{"formula": "GaAl2P2As", "sg": "I-4m2, #119", "xc": "PET-MAD-S 1.6 (machine-learned potential)", "lowest optical phonon frequency at Γ (imaginary shown as negative) [cm⁻¹]": 98.28, "isotropic average of the lattice thermal conductivity tensor at 300 K [W/(m K)]": 45.41, "κL (⊥ c, 300 K) [W/(m K)]": 51.40, "average κL at 300 K (isotopically pure) [W/(m K)]": 46.56}
{"formula": "zircon-type lutetium phosphate", "case": "pressure: 3 GPa", "xc": "PET-OMAD-S (machine-learned potential)", "lowest optical phonon frequency at Γ (imaginary shown as negative) [cm⁻¹]": 67.37}
{"formula": "skutterudite SrOs4Sb12", "xc": "PBEsol, Reuss's bound at 300 K", "Reuss lower bound on the bulk modulus at T = 300 K from GGA-PBEsol [GPa]": 104.2}
{"formula": "SnSi3", "sg": "R3m", "xc": "DFT (LDA)", "remark": "doubtful: the gap is so narrow that the bands may be crossed or inverted", "calculated smallest direct gap [eV]": 0.312}
{"formula": "Li2SiTeO6", "sg": "R3, #146", "xc": "r²SCAN+rVV10", "calculated density [g/cm³]": 4.55, "energy relative to competing phases [meV atom⁻¹]": 23, "E_coh per atom [eV/atom]": 4.87}
{"formula": "rocksaline MgMoN2", "case": "pressure: 8 GPa", "xc": "HSE06@PBE", "calculated smallest direct gap [eV]": 2.332}
{"formula": "PdNi6CuIn4", "sg": "Pmm2, #25", "xc": "DFT-PBE", "calculated density [g/cm³]": 8.225, "mean nearest-neighbour distance [Å]": 2.526, "unit-cell parameter a [Å]": 4.333, "unit-cell edge length b [Å]": 5.182, "lattice constant c [Å]": 8.825, "average distance from the Cu site to its 9 nearest neighbors [Å]": 2.639}
{"formula": "Ba2FeRuO6", "sg": "P-6m2, #187", "xc": "r²SCAN+U", "cell volume per atom [A^3/atom]": 13.8}
{"formula": "Ac2Al2I", "sg": "R-3m, #166", "xc": "r²SCAN+rVV10", "calculated density [g/cm³]": 6.58, "energy relative to competing phases [meV atom⁻¹]": -45, "E_coh per atom [eV/atom]": 4.20, "D(EF) [per eV per atom]": 0.33}
{"formula": "TbW2Si2C", "sg": "P4/mmm, #123", "xc": "DFT-PBEsol", "remark": "4f moments left out", "magnetic moment per atom [μB/atom]": 0.00}
{"formula": "Na6Ge2O7", "sg": "P-42_1m, #113", "xc": "DFT-r2SCAN", "magnetic moment per atom [μB/atom]": 0.00}
{"formula": "In2Po", "sg": "P-3m1, #164", "xc": "r²SCAN+rVV10", "enthalpy of formation [eV/atom]": -0.17}
{"formula": "monoclinic germanium phosphide", "sg": "C2/m, #12", "xc": "r²SCAN+rVV10", "magnetic moment per atom [μB/atom]": 0.00}
{"formula": "andradite (Ca3Fe2Si3O12)", "xc": "r²SCAN+U", "calculated density [g/cm³]": 3.84, "energy relative to competing phases [meV atom⁻¹]": -19, "observed": "density = 3.85 g/cm³ (andradite garnet)"}
{"formula": "TaMoC2", "sg": "P-3m1", "xc": "DFT (LDA)", "C13 [GPa]": 267.3, "C33 [GPa]": 698.8, "C44 [GPa]": 242.4, "Poisson's ratio from the Hill-averaged bulk and shear moduli": 0.251, "vL (polycrystal) [km s⁻¹]": 7.302, "isotropic aggregate VS [km s⁻¹]": 4.210}
{"formula": "Ba8PbGe3", "sg": "Pm", "xc": "PET-OMAD, quasi-harmonic to first order (on a structure that the potential relaxed and DFT didn't)", "average linear thermal expansion coefficient at 300 K (machine-learning potential) [ppm/K]": 18.3, "Grüneisen parameter γ at 300 K (MLIP)": 1.08}